r2SCAN+rVV10 predicts that CsKO (cesium potassium oxide) (space group F-43m) has a unit cell volume (12 atoms) of 305.4 Å³. r²SCAN gives ZrW2MoSi4 (space group C2/m) a unit cell volume of 251.1 Å³, a number of formula units Z of 2 and a volume per atom of 15.69 Å³.